Ca2 In4 Sn3 (C2/m, monoclinic) was studied in r²SCAN, where its optical absorption per unit volume of a small spherical particle in water between 400 and 700 nm equals 9.9 μm²/μm³ and its optical absorption per unit volume of a small spherical particle in water between 700 and 1350 nm equals 2.5 μm²/μm³.

Ba2 H5 Ir1 (I4mm, tetragonal) was studied in SCAN (remark: doubtful: it includes the strain energy of another functional's geometry), where its formation enthalpy equals -0.7 eV/atom.

Ba2 O5 Pd3 (Cmmm, orthorhombic) (at 5 GPa) was studied in OFR2, where its DOS within ~0.2 eV of EF equals 0.596 states/eV per atom.

Ni1 Rh2 Ru2 (C2/c, monoclinic) was studied in r²SCAN, where its nickel electric field gradient (Vzz) equals -1.16 ×10²¹ V/m², its asymmetry parameter η of the Ni EFG tensor equals 0.67, its Ni quadrupolar coupling magnitude equals 4.53 MHz, its highest pure quadrupole resonance frequency of nickel equals 2.43 MHz, its ruthenium electric field gradient (Vzz) equals -1.89 ×10²¹ V/m² and its asymmetry parameter η of the Ru EFG tensor equals 0.63.

Within r²SCAN+U shifted to the HSE06 gap, Al1 Fe1 O4 Zn1 (Imma, orthorhombic) is found to have a refractive index n along [100] at λ = 589 nm of 2.05, a refractive index nb at 589 nm of 1.98 and a RI at 589 nm (along c) of 2.02.

As4 Ir1 Ni3 Y2 (P4̄m2, tetragonal) was studied in r²SCAN, where its yttrium electric field gradient (Vzz) equals 1.32 ×10²¹ V/m² and its asymmetry parameter η of the Y EFG tensor equals 0.83.

Within r²SCAN+rVV10, the (1-20) surface of Sn15SiH64 (P1) is found to have a surface energy per unit area of 0.1 J m-2.

GaAs0.5Sb0.5/AlAs on In0.49Ga0.51As(110) was studied in HSE06 with spin–orbit coupling, where its CBO (AlAs − GaAs₀.₅Sb₀.₅) equals 0.214 eV, its VBO (GaAs₀.₅Sb₀.₅ − AlAs) equals 0.852 eV, its calculated Eg(GaAs₀.₅Sb₀.₅) equals 0.760 eV and its calculated Eg(AlAs) equals 1.83 eV.

Within r²SCAN+U+rVV10, Cl8 Mn3 Tl2 (C2/m, monoclinic) (absolute temperature 300 K) is found to have a lattice thermal conductivity along the a axis within a single 100 nm grain of 0.48 W/m·K, a κL ∥ b (within one 100 nm grain) of 0.57 W/m·K and a c-axis lattice thermal conductivity of a single 100 nm grain of 0.67 W/m·K.

Within r²SCAN+rVV10, Cl4 Cs2 Ge1 (I4/mmm, tetragonal) is found to have a mh (∥ ab) of 0.14 m_e.

Within r²SCAN, O1 Ti4 Zn2 (Fd3̄m, cubic) is found to have a CIE 1976 lightness of 78, an a* coordinate in CIELAB color space of -1, a colour coordinate b* of -1 and a CIELAB chroma of 2.

Pb2NiPuO8 (Cmmm) was studied in r²SCAN+U, where its per-atom electron population of the occupied Pb(6s) states equals 0.9, its Pb 6s-band center vs. VBM (occupied states) equals -7.17 eV, its per-atom electron population of the occupied Pb(6p) states equals 0.8, its Pb 6p-band center vs. VBM (occupied states) equals -3.61 eV, its per-atom electron population of the occupied Ni(3d) states equals 8.2 and its Ni 3d-band center vs. VBM (occupied states) equals -2.57 eV.

Within r²SCAN with HSE06 band edges, a Be dopant on an Al site in corundum (Al₂O₃) is found to have a no. of unpaired electrons for defect charge +3 of 0.00, a no. of unpaired electrons for defect charge 0 of 1 and a no. of unpaired electrons for defect charge -1 of 0.00.

CuGa2AsS2 (I-4m2) was studied in r²SCAN, where its centre of the most intense infrared absorption band equals 274 cm-1, its integrated IR intensity (strongest peak) equals 462 km/mol, its total intensity of the IR-active modes equals 1431 km/mol and its frequency of the highest polar LO mode equals 329 cm-1.

Within r²SCAN, Ba1 Pd2 S4 (P2₁/m, monoclinic) is found to have a hull distance of 0.0 meV per atom, an E_coh per atom of 4.16 eV/atom and a density ρ of 5.05 g/cm^3.

Al3 Hf3 Pd2 Pt1 (P6̄, hexagonal) was studied in r²SCAN, where its aluminum electric field gradient (Vzz) equals 1.07 ×10²¹ V/m², its asymmetry parameter η of the Al EFG tensor equals 0.67, its Al quadrupolar coupling magnitude equals 3.81 MHz and its highest pure quadrupole resonance frequency of aluminum equals 1.06 MHz.